- pyrite FeS2 in Pa-3, at 10 GPa: PBEsol Poisson's ratio (Hill) 0.201, polycrystalline P-wave velocity 9.090 km s⁻¹, aggregate shear-wave velocity VS 5.561 km s⁻¹, θD from elastic constants 798.3 K [experiment: FeS2 (Pa-3) at ambient pressure: Debye temperature 645 K (from Debye-type fit to thermal expansion); FeS2 (pyrite, Pa-3) at ambient pressure: Poisson's ratio 0.137, longitudinal speed of sound 8000 m/s (average velocity for the mineral), transverse speed of sound 5.45 km/s]
- antiperovskite Sc3BPb: PET-OMAD-S (machine-learned potential) (remark: without LO-TO splitting) highest-frequency Γ mode without LO–TO splitting 474 1/cm